Calculated properties

formula & space group & case & functional & remark & result \\
\hline
GaS monolayer on a Sb(0001) electrode & - & - & r2SCAN+rVV10 & - & work per unit area to rigidly separate the interface 0.201 J/m2; interface distance d 3.58 angstrom; contact work function 4.21 eV; vacuum level with the sheet relative to that without it -0.0787 eV \\
Pbcm PbO(100) deposited on Pnma YScO$_{3}$(110) & - & - & r2SCAN+rVV10 with HSE06 band edges & - & valence band step from YScO$_{3}$ to PbO 0.660 eV; conduction band step from YScO$_{3}$ to PbO -2.74 eV \\
MgPtSi & Pnma & - & r²SCAN & without LO-TO splitting & ω$_{max}$(Γ) 390 1/cm \\
CuGeF5 & Immm & - & r²SCAN & - & avg. Bader vol. (Cu) 12.9 Å³; avg. Bader vol. (Ge) 5.7 Å³; avg. Bader vol. (F) 14.6 Å³ \\
TlIn2Br2Cl & I4/mmm & - & r2SCAN+rVV10 & - & formation energy per atom -0.83 eV per atom \\
LaY$_{2}$LuO$_{6}$ & P3m1 & -1% (0001) biaxial strain & r²SCAN & - & strain energy 2.427 meV/atom; average in-plane stress (tensile positive) -2.808 GPa \\
Cs$_{2}$Hg$_{3}$F$_{8}$ & C2/m & - & r2SCAN + SOC & - & valence-band spin splitting Δ$_{v}$ 0.00 meV; linear spin-splitting coefficient for holes 0.00 eV Å; CB spin splitting 0.00 meV; spin-splitting coefficient α$_{CB}$ 0.00 eV Å \\
Sr$_{3}$V(BO$_{3}$)$_{3}$ & R$\bar{3}$ & for T = 300 K & r2SCAN+U & - & median heat-carrier MFP 19 nm; thermal-conductivity-weighted median phonon group velocity 3.3 km s⁻¹; median heat-carrier lifetime 5.9 ps \\
B$_{3}$P$_{2}$As & P3m1 & - & evGW0@PBEsol & - & computed E$_{g}$^dir 3.587 eV \\
Sn$_{2}$SbTe$_{4}$ & Cmmm & - & r2SCAN+rVV10 & - & density of states at the Fermi level with spin-orbit coupling 0.53 per eV per atom \\
Mn7SiO12 & I41/acd & - & r2SCAN+U & - & computed volume deformation potential of the minimum direct band gap -0.96 eV; logarithmic volume derivative of the magnetic moment 0.20; K 183 GPa \\
YCuSnSe2S & Cmcm & - & r²SCAN & - & avg. Bader vol. (Y) 14.5 Å³; avg. Bader vol. (Cu) 13.7 Å³; avg. Bader vol. (Sn) 22.9 Å³; avg. Bader vol. (Se) 29.7 Å³; avg. Bader vol. (S) 25.1 Å³ \\